Computed values

ordered Mg<sub>0.5</sub>Zn<sub>1.5</sub>Pt [P6/mmm] by r2SCAN meta-GGA → first-neighbor distance r(Pt–Zn) 2.49 angstrom, first-neighbor distance r(Mg–Pt) 2.95 angstrom
Pa<sub>2</sub>S<sub>3</sub> [Pnma] by r2SCAN meta-GGA → ħω_p 0.77 eV, Fermi velocity v<sub>F</sub> (rms) 1.14 ×10⁵ m/s, interconnect figure of merit ρλ 105 ×10⁻¹⁶ Ω m², minimum plasma frequency 0.55 eV, largest principal plasma frequency 1.01 eV, resistivity × MFP along the best axis 64.1 ×10⁻¹⁶ Ω m²
inverse spinel magnesium gallate [Imma] by r2SCAN meta-GGA → m<sub>e</sub>*[100] 0.27 m_e, electron m* (∥ c) 0.29 m_e, effective electron mass in the b direction 0.31 m_e
BiThSb [Pnma] by r2SCAN+rVV10 → magnetization M 0.00 μB per atom
Al<sub>5</sub>NiCu<sub>2</sub>Co<sub>2</sub> [P-1] by DFT (PBEsol) → density of states within about 0.4 eV of the Fermi energy 0.450 states/eV per atom
Ca<sub>3</sub>AsN (110) deposited on TaVO<sub>5</sub> (100) by r2SCAN+rVV10 → work of interfacial separation 2.23 J m⁻², minimum distance across the interface d<sub>min</sub> 1.67 angstrom
Al<sub>3</sub>CuGd(110) [I4mm] by r2SCAN meta-GGA → WF 4.09 eV
zinc-blende Si<sub>0.5</sub>Ge<sub>0.5</sub>, (Va<sub>Ge</sub>–B<sub>Ge</sub>) defect complex, an ordered alloy by HSE06 hybrid DFT (remark: B_Ge–v_Ge(+1) can rearrange into a lower defect; B_Ge–v_Ge(0) can rearrange into a lower defect; at or just beyond a band edge in HSE06) → (+/0) level relative to the valence band maximum 0.00 eV, (+/0) level's depth below the conduction band minimum 1.10 eV
NiAs-type BiRh [P6<sub>3</sub>/mmc] by r2SCAN meta-GGA → N(E<sub>F</sub>) 0.59 per eV per atom
InMnAgTe<sub>3</sub> [Cm] by r2SCAN+rVV10 shifted to the HSE06 gap → zero-frequency electronic refractive index 2.86, high-frequency dielectric constant ε<sub>∞</sub> 8.16, index of refraction at 589 nm 3.35, Δn(λ → ∞) 0.056, double refraction for 589 nm light 0.612, direct absorption onset at α = 1 μm⁻¹ 1.52 eV
Ni (001) on top of Ni<sub>2</sub>Si (210) by r2SCAN+rVV10 → interlayer distance at the interface 1.46 angstrom
matlockite-type strontium fluorobromide [P4/nmm], electrons as charge carriers by r2SCAN + SOC → maximum power factor divided by relaxation time at 300 K 3.9 ×10¹⁰ W/(m K² s), maximum power factor divided by relaxation time at 600 K 14 ×10¹⁰ W/(m K² s), maximum power factor divided by relaxation time at 900 K 26 ×10¹⁰ W/(m K² s)
PtCoBa<sub>2</sub>O<sub>6</sub> [P-3m1] by r2SCAN+U → energy above hull (E<sub>hull</sub>) 20 meV/atom, ρ<sub>calc</sub> 7.31 g cm⁻³, energy of formation including the spin-orbit interaction -1.879 eV/atom
BePb3S3Se [R3m] by DFT (PBEsol) → frequency of the lowest Γ-point optical mode (negative values denote imaginary frequencies) -238.7 1/cm
Cs3RhBr6 [C2/m] by r2SCAN+rVV10 shifted to the HSE06 gap → refractive index for 589 nm light polarised at an angle of 9° to the a-axis 1.91, refractive index for 589 nm light polarised parallel to the b-axis 1.91, n(589 nm) nearly ⊥ ab 1.93
HfInCuTe<sub>3</sub> [Cmcm] by HSE06 hybrid DFT → computed E<sub>g</sub> (direct) 0.45 eV, computed band gap in the presence of spin-orbit coupling 0.26 eV, computed smallest same-k valence-to-conduction gap with SOC 0.26 eV
HfSc2Mn3Ge3 [Amm2] by DFT (PBEsol) → volume per atom 15.6 A^3/atom
CaMg2Sb2 [P-3m1], +3% biaxial strain in the (0001) plane by HSE06@PBE → computed lowest direct bandgap 1.365 eV
Ru<sub>2</sub>Sr<sub>2</sub>Ge<sub>2</sub>N(100) [C2/m], terminated by a half-occupied layer of N, with Sr beneath by r2SCAN meta-GGA → surface energy σ 1.14 J m⁻²
Mo<sub>6</sub>YTe<sub>8</sub> [R-3] by r2SCAN+rVV10 → density of states at the Fermi energy including spin-orbit interaction 0.50 per eV per atom
C6H10Ba2O12S2 [P21/m] by r2SCAN+rVV10 → n-type DOS effective mass 8.0 m_e, effective density of states for electrons at T = 300 K 5.7e+20 per cm³, energy of the next conduction band above the lowest one 0.00 eV, effective mass of a hole (m*<sub>h</sub>) 23 m_e, hole density-of-states effective mass 11 m_e, effective density of states at the valence band edge at 300 K 9.2e+20 per cm³
ThIn<sub>2</sub>N<sub>2</sub> [Cm] by r2SCAN meta-GGA → ρ<sub>calc</sub> 7.86 g cm⁻³, cohesion energy 4.74 eV/atom, Fermi-level density of states 0.014 per eV per atom
Ba3Pb2SnS6 [C2] by DFT (PBEsol) → computed band gap 1.70 eV
C<sub>15</sub>H<sub>14</sub>F<sub>2</sub>N<sub>2</sub>O [P2<sub>1</sub>2<sub>1</sub>2] by r2SCAN+rVV10 → average partial charge on carbon by Bader partitioning 0.24 e, average partial charge on hydrogen by Bader partitioning 0.12 e, average partial charge on oxygen by Bader partitioning -1.29 e, average partial charge on nitrogen by Bader partitioning -1.29 e, average partial charge on fluorine by Bader partitioning -0.70 e